DFT results

formula & symmetry & functional & result \\
\hline
FeRh2Pd & R-3m & r2SCAN & unscreened Drude plasma frequency ħω_p 6.32 eV; smallest eigenvalue of the unscreened plasma frequency tensor 4.58 eV; ħω of the lowest plasmon 8.55 eV; localised surface plasmon Q factor (−ε_1/ε_2) for 633 nm light 0.72; solar absorptance of an opaque sample 25 %; visible light transmission (VLT) through a 10 nm film 16 % \\
V3NiRu4 & I4/mmm & r2SCAN & unscreened Drude plasma frequency ħω_p 3.83 eV; smallest eigenvalue of the unscreened plasma frequency tensor 3.77 eV; ħω of the lowest plasmon 10.63 eV; localised surface plasmon Q factor (−ε_1/ε_2) for 633 nm light 0.05; solar absorptance of an opaque sample 33 %; visible light transmission (VLT) through a 10 nm film 9 % \\
HfSiTe & P4/nmm & r2SCAN+rVV10 & unscreened Drude plasma frequency ħω_p 3.66 eV; smallest eigenvalue of the unscreened plasma frequency tensor 1.27 eV; ħω of the lowest plasmon 18.52 eV; solar absorptance of an opaque sample 57 %; visible light transmission (VLT) through a 10 nm film 40 %; hyperbolic window width 0.40 eV \\
CaNi3Sn2 & P63/mmc & r2SCAN & unscreened Drude plasma frequency ħω_p 4.66 eV; smallest eigenvalue of the unscreened plasma frequency tensor 2.00 eV; ħω of the lowest plasmon 13.34 eV; localised surface plasmon Q factor (−ε_1/ε_2) for 633 nm light 0.28; solar absorptance of an opaque sample 43 %; visible light transmission (VLT) through a 10 nm film 41 % \\
ScNi4Zn & F-43m & r2SCAN & unscreened Drude plasma frequency ħω_p 4.03 eV; ħω of the lowest plasmon 12.32 eV; localised surface plasmon Q factor (−ε_1/ε_2) for 633 nm light 0.91; solar absorptance of an opaque sample 35 %; visible light transmission (VLT) through a 10 nm film 29 %; mean interband ε″ (800–2500 nm) 58 \\
PrCuGa3 & I4mm & r2SCAN & unscreened Drude plasma frequency ħω_p 4.92 eV; smallest eigenvalue of the unscreened plasma frequency tensor 4.23 eV; ħω of the lowest plasmon 13.75 eV; localised surface plasmon Q factor (−ε_1/ε_2) for 633 nm light 0.04; solar absorptance of an opaque sample 38 %; visible light transmission (VLT) through a 10 nm film 17 % \\
ScRhCuAl & F-43m & r2SCAN & unscreened Drude plasma frequency ħω_p 5.52 eV; ħω of the lowest plasmon 15.18 eV; localised surface plasmon Q factor (−ε_1/ε_2) for 633 nm light 0.46; solar absorptance of an opaque sample 41 %; visible light transmission (VLT) through a 10 nm film 49 %; mean interband ε″ (800–2500 nm) 30 \\
HfPt12In3 & P4/mmm & r2SCAN & unscreened Drude plasma frequency ħω_p 3.56 eV; smallest eigenvalue of the unscreened plasma frequency tensor 3.08 eV; ħω of the lowest plasmon 23.05 eV; solar absorptance of an opaque sample 40 %; visible light transmission (VLT) through a 10 nm film 11 %; hyperbolic window width 0.00 eV \\
V3Te & Pm-3n & r2SCAN & unscreened Drude plasma frequency ħω_p 3.78 eV; ħω of the lowest plasmon 20.97 eV; localised surface plasmon Q factor (−ε_1/ε_2) for 633 nm light 0.06; solar absorptance of an opaque sample 37 %; visible light transmission (VLT) through a 10 nm film 12 %; mean interband ε″ (800–2500 nm) 37 \\
ZrMo2Al4 & I4/mmm & r2SCAN & unscreened Drude plasma frequency ħω_p 3.35 eV; smallest eigenvalue of the unscreened plasma frequency tensor 3.27 eV; ħω of the lowest plasmon 17.82 eV; solar absorptance of an opaque sample 44 %; visible light transmission (VLT) through a 10 nm film 29 %; hyperbolic window width 0.00 eV \\
Cu3Pd3Se8 & R-3m & r2SCAN & unscreened Drude plasma frequency ħω_p 2.74 eV; ħω of the lowest plasmon 18.75 eV; localised surface plasmon Q factor (−ε_1/ε_2) for 633 nm light 0.08; solar absorptance of an opaque sample 44 %; visible light transmission (VLT) through a 10 nm film 25 %; hyperbolic window width 0.00 eV \\
Ca2Au6Ga & P-3m1 & r2SCAN & unscreened Drude plasma frequency ħω_p 5.41 eV; smallest eigenvalue of the unscreened plasma frequency tensor 4.55 eV; ħω of the lowest plasmon 10.84 eV; localised surface plasmon Q factor (−ε_1/ε_2) for 633 nm light 1.2; solar absorptance of an opaque sample 27 %; visible light transmission (VLT) through a 10 nm film 31 % \\